First-principles data

## HgInPb in C2/m
r²SCAN results
volume of the unit cell (12 atoms): 342.4 Å³

## GaTi3N2 in #194
r²SCAN results
volume of the unit cell (Z = 2): 141.0 Å³

## Sn3SiC in #8
r²SCAN results
volume of the unit cell: 468.3 Å³
number of atoms in the cell: 20

## Li2AgNiF6 in #1
r2SCAN+U results
volume of the unit cell (Z = 1): 111.9 Å³

## VAuAl in #194
HSE12 results
remark: not the ground state
volume of the unit cell: 96.83 Å³
number of atoms in the cell: 6

## Sc3Pd2Cu in #164
r²SCAN results
volume of the unit cell: 211.2 Å³
number of formula units Z: 2

## NbTi3Si4 in Pmmm
GGA-PBEsol results
volume of the unit cell: 115.8 Å³
number of atoms in the cell: 8

## MgSbS2Br in #12
mBEEF results
volume of the unit cell: 492.2 Å³
number of formula units Z: 4

## Mg3Pt2In in P4/mmm
HSE06 results
volume of the unit cell: 106.0 Å³
number of atoms in the cell: 6
volume per atom: 17.67 Å³

## Li3Mn2GeAs in #99
r²SCAN results
volume of the unit cell: 112.6 Å³
number of formula units Z: 1

## NbW2Si6 in C222
PET-MAD-S 1.6 (machine-learned potential) results
volume of the unit cell (18 atoms): 245.2 Å³
volume per atom: 13.62 Å³

## Pa8Ni6Sn in #148
r²SCAN results
volume of the unit cell (hexagonal axes): 880.2 Å³
number of atoms in the cell: 45

## BiSbSTe2 in #44
SevenNet-l3i5 (machine-learned potential) results
volume of the unit cell (Z = 4): 602.6 Å³

## LiCuRh2Te4 in #164
r²SCAN results
volume of the unit cell: 168.8 Å³
number of formula units Z: 1
volume per atom: 21.10 Å³

## RbNp2S4 in #10
r2SCAN+rVV10 results
volume of the unit cell: 222.7 Å³
number of formula units Z: 1

## Pb2CdTeO6 in #225
HSE06 results
volume of the unit cell: 562.6 Å³
number of atoms in the cell: 40

## InScN2 in #115
GGA-PBEsol results
volume of the unit cell: 59.36 Å³
number of formula units Z: 1
volume per atom: 14.84 Å³

## Al5PSb4 in #160
PBE+D3 results
volume of the unit cell (hexagonal axes): 832.9 Å³
number of formula units Z: 3
volume per atom: 27.76 Å³

## C12H6N4O2S in #2
r2SCAN+rVV10 results
volume of the unit cell (Z = 2): 511.5 Å³

## ordered Cd0.5Zn0.5S in #122
r2SCAN+rVV10 results
volume of the unit cell: 351.7 Å³
number of atoms in the cell: 16

## PbCd4SeTe4 in #139
PET-MAD-S 1.6 (machine-learned potential) results
volume of the unit cell: 568.9 Å³
number of formula units Z: 2

## BaAs2 in Pc
r²SCAN results
volume of the unit cell (18 atoms): 543.2 Å³

## Sr2ScSbO6 in #12
optB88-vdW results
volume of the unit cell: 268.7 Å³
number of atoms in the cell: 20

## La4N in #221
r²SCAN results
volume of the unit cell (Z = 1): 145.1 Å³